DFT results

r²SCAN+rVV10 gives NiSiSe3 (space group C2/m) a cell volume (20 atoms) of 454.6 Å³.

HSE predicts that O5SrV2 (space group Pmmn, orthorhombic) has a unit-cell volume of 215.8 Å³, a number of formula units Z of 2 and a volume per atom of 13.49 Å³.

PET-OMat-S (machine-learned potential) predicts that Ag2Al3 (space group R-3m) has a unit-cell volume (hexagonal axes, 15 atoms) of 253.2 Å³.

GGA-PBEsol predicts that ordered MgSe0.75Te0.25 (space group Cm, monoclinic) has a volume of the unit cell (16 atoms) of 445.1 Å³.

r²SCAN predicts that Cd3STe3Zn (space group P3m1, trigonal) has a conventional cell volume of 249.6 Å³ and a number of atoms in the cell of 8.

HSE predicts that BiIn4P2Sb (space group P-4m2, tetragonal) has a cell volume of 246.4 Å³ and a number of formula units Z of 1.

optB86b-vdW predicts that Heusler Ni2SnV has a volume of the conventional unit cell (Z = 4) of 216.8 Å³.

HSE predicts that HgZn2SSe2 (space group Cm) has a unit cell volume of 286.6 Å³ and a number of atoms in the cell of 12.

r²SCAN+U predicts that Fe2O4V (space group R3m, rhombohedral) has a unit cell volume (hexagonal axes) of 454.0 Å³, a number of formula units Z of 6 and a volume per atom of 10.81 Å³.

r²SCAN predicts that FeS4Tl3 (space group C2, monoclinic) has a conventional cell volume of 406.1 Å³, a number of atoms in the cell of 16 and a volume per atom of 25.38 Å³.

vdW-DF3-opt1 predicts that cubic Laves phase LaPt2 has a unit cell volume (24 atoms) of 471.4 Å³.

GGA-PBEsol gives Hf2N5SrTa (space group Cm, monoclinic) a unit-cell volume of 243.5 Å³ and a number of formula units Z of 2.